We ran r2SCAN+rVV10 on monoclinic Au3Ge2Bi2 (space group C2/m) and found that its unit-cell volume is 339.6 Å³, its number of formula units Z is 2 and its volume per atom is 24.26 Å³. We ran SevenNet-l3i5 (machine-learned potential) on trigonal MgZn3S4 (space group P3m1) and found that its volume of the conventional unit cell is 167.5 Å³, its number of atoms in the cell is 8 and its volume per atom is 20.94 Å³. When tetragonal ZrOTe (space group P4/nmm) is calculated with r2SCAN+rVV10, the unit cell volume is 119.5 Å³ and the number of atoms in the cell is 6. We ran r²SCAN on monoclinic Li4GeSiO6 (space group C2) and found that its unit cell volume is 190.6 Å³ and its number of formula units Z is 2. When TaPt (space group R-3m) is calculated with PET-OMat-S (machine-learned potential), the cell volume V (hexagonal axes, Z = 3) is 100.2 Å³. When trigonal Ca2PdAu3In2 (space group P3m1) is calculated with HSEsol+SOC, the unit-cell volume is 168.8 Å³ and the number of atoms in the cell is 8. When monoclinic La2C2Te (space group C2/c) is calculated with r2SCAN+rVV10, the cell volume V is 473.6 Å³, the number of formula units Z is 4 and the volume per atom is 23.68 Å³. We ran r²SCAN on hexagonal Nb5Si3C (space group P6_3/mcm) and found that its unit-cell volume is 264.4 Å³ and its number of atoms in the cell is 18. When ZrSn2 (space group Fddd) is calculated with optB86b-vdW, the volume of the conventional unit cell (Z = 8) is 542.9 Å³. We ran GGA-PBEsol on orthorhombic LiCd2GaSe2S2 (space group Fmm2) and found that its unit-cell volume is 765.8 Å³ and its number of atoms in the cell is 32. We ran r²SCAN on cubic CaGaF6 (space group Fm-3m) and found that its cell volume V (Z = 4) is 560.3 Å³. We ran r2SCAN+rVV10 on CsTlTe (space group P3m1) and found that its cell volume V (3 atoms) is 132.7 Å³ and its volume per atom is 44.24 Å³. When Ca2MnO4 (space group I4/mmm) is calculated with HSE (remark: not the ground state), the cell volume (Z = 2) is 160.6 Å³ and the volume per atom is 11.47 Å³. When cubic K2InBO4 (space group F-43m) is calculated with r2SCAN+SOC, the unit cell volume (32 atoms) is 507.7 Å³ and the volume per atom is 15.87 Å³. When hexagonal Pd4ZrSi (space group P-6) is calculated with r²SCAN, the cell volume (18 atoms) is 280.9 Å³. We ran r²SCAN on tetragonal K5SiN3 (space group P-4m2) and found that its unit cell volume (Z = 8) is 3236 Å³. We ran GGA-PBEsol on hexagonal Nb3Ti3Ge2Si (space group P-62m) and found that its unit cell volume (9 atoms) is 142.9 Å³. We ran SCAN on α-quartz silica and found that its cell volume V (Z = 3) is 113.2 Å³. We ran r²SCAN on rhombohedral LaRhTe (space group R3m) and found that its volume of the unit cell (hexagonal axes, Z = 9) is 677.7 Å³. When Al3P2As (space group Cm) is calculated with DFT-LDA, the unit cell volume is 498.0 Å³ and the number of formula units Z is 4. When hexagonal BaPd3Ni2 (space group P6/mmm) is calculated with PET-OMat-S (machine-learned potential), the unit-cell volume is 108.4 Å³ and the number of atoms in the cell is 6. We ran SevenNet-0 (machine-learned potential) on rhombohedral AlNi (space group R-3m) and found that its cell volume V (hexagonal axes) is 75.03 Å³ and its number of formula units Z is 3. We ran r²SCAN on tetragonal CmSF (space group P4/nmm) and found that its unit cell volume is 105.4 Å³ and its number of atoms in the cell is 6. When tetragonal CsTi2OTe2 (space group P4/mmm) is calculated with r2SCAN+rVV10, the cell volume V is 151.4 Å³ and the number of formula units Z is 1.